DFT results

With r2SCAN+U, we obtain for Tb5Mn2O12 (C2/m) a site-projected moment m(Mn), neglecting 4f moments of 2.56 μB.